trigonal Bi$_2$Hf$_3$P$_2$Ti (No. 156) / r2SCAN / volume of the conventional unit cell 165.2 Å³ / number of atoms in the cell 8
InAlSb2 (P-4m2) / PBEsol / volume of the conventional unit cell 127.3 Å³ / number of formula units Z 1 / volume per atom 31.83 Å³